Simulation summary

[r²SCAN] Ce2USe3S3 (space group P-62m): site moments (Ce) = 0.56 μB, site moments (U) = 1.47 μB, site moments (Se) = -0.10 μB, site moments (S) = -0.12 μB
[r²SCAN] HfTiCSe (space group P63mc): elastic constant (C11) = 308 GPa, elastic constant (C12) = 90.8 GPa, elastic constant (C13) = 93.4 GPa, elastic constant (C33) = 330 GPa, elastic constant (C44) = 135 GPa
[r2SCAN+rVV10] K3Dy3US8 (space group R-3m): electron density of states mass = 8.6 m_e, effective density of conduction states at 300 K = 6.3e+20 per cm³, distance to the next conduction band of its spin = 0.13 eV, hole mass = 22 m_e, hole density of states mass = 11 m_e, effective density of valence states at 300 K = 8.6e+20 per cm³
[r2SCAN with HSE06 band edges] BaSrZn2O2Se2 (space group P3m1), Sr vacancy (V_{Sr}), in the growth regime where the defect forms most readily (remark: further charges may be stable): formation energy with Fermi level at valence band top (charge +1) = 3.40 eV, formation energy with Fermi level at valence band top (charge 0) = 4.45 eV, formation energy with Fermi level at valence band top (charge -1) = 4.58 eV, formation energy with Fermi level at valence band top (charge -2) = 5.87 eV
[r²SCAN] Li2CoGa8 (space group P4/mmm): volume = 15.6 Å³/atom
[r2SCAN shifted to the HSE06 gap] HoAuSn (space group F-43m) (remark: 4f levels left out): refractive index at long wavelengths = 4.16, electronic permittivity = 17.3, refractive index at 589 nm = 5.27, onset of direct absorption at 1 per μm = 1.52 eV, computed onset above band gap = 1.32 eV, onset of direct absorption at 10 per μm = 1.76 eV
[r2SCAN+SOC] low-temperature covellite (CuS), electron carriers (remark: The undoped crystal's own electrons and holes change the coefficient by 10 μV/K or more up to 10²¹ per cm³ at 300 K, up to 10²¹ at 600 K and up to 10²¹ at 900 K, and the second set's often at heavier doping and lower temperature too. Those values, of which some even have their sign reversed, hang on the overlap, and on giving electrons and holes the same relaxation time. r2SCAN can close a real gap. HSE06 gives these bands no gap): Seebeck coefficient at 300 K (doping 1e+18 per cm³) = 8 μV/K, Seebeck coefficient at 300 K (doping 1e+19 per cm³) = 8 μV/K, Seebeck coefficient at 300 K (doping 1e+20 per cm³) = 8 μV/K, Seebeck coefficient at 300 K (doping 1e+21 per cm³) = 9 μV/K
[PBEsol] Cs2Na2CdP2 (space group R-3m): volume = 34.9 Å³/atom
[r²SCAN] Ga5As4Sb (space group I-4m2): lowest optical phonon at the zone centre (negative if imaginary) = 53.80 cm⁻¹, mean lattice thermal conductivity at 300 K = 24.09 W/(m K), lattice thermal conductivity across the c axis at 300 K = 27.55 W/(m K), mean lattice thermal conductivity at 300 K with a single isotope of each element = 24.60 W/(m K)
[r2SCAN+rVV10] NbW2Te2Se4 (space group P3m1): computed band gap = 0.00 eV
[r²SCAN] Cs2HgZn2H6 (space group P-1): electrons per atom (filled shells, H 1s) = 1.6, band centre from the valence band top (filled shells, H 1s) = -2.08 eV
[r2SCAN+rVV10] Li2HgGeSe4 (space group I-42m): quadrupole coupling size (Ge) = 5.48 MHz, highest NQR line (Ge) = 0.914 MHz, field gradient Vzz (Se) = 32.0 ×10²¹ V/m², field gradient's asymmetry (Se) = 0.93
[PET-OMat-S (machine-learned potential)] MgIr3 (space group Imm2), (001) plane strained biaxially by -0.75% (remark: without LO-TO splitting): top optical phonon = 343 cm-1
[r2SCAN+rVV10] V2S9 (space group C2/c): energy above hull = 25 meV/atom, cohesive energy = 3.99 eV/atom, density = 2.80 g/cm³
[HSE06] Ta2NbVO10 (space group Amm2), neutral O vacancy (site 4 of 6), 28-atom cell, from the pure elements: defect formation energy = 3.83 eV
[AMSET (on r2SCAN's bands)] Er2S3 (space group Pnma): mobility of electrons in the cell = 59.9 cm²/(V s), mobility of holes in the cell = 26.7 cm²/(V s)